Calculated properties

Ta-Pd compound Ta<sub>3</sub>Pd<sub>2</sub> in I4/mmm, no. 139 by BEEF-vdW => unit cell volume (Z = 2) 171.7 Å³
Mo<sub>2</sub>NCl<sub>7</sub> in P-1, no. 2 by r²SCAN+U+rVV10 => volume of the conventional unit cell 1029 Å³, number of formula units Z 4
AgLuOSe in I4<sub>1</sub>md, no. 109 by PBEsol => unit cell volume (Z = 4) 285.9 Å³
perovskite ScCeO<sub>3</sub> by r²SCAN => unit cell volume 262.6 Å³, number of atoms in the cell 20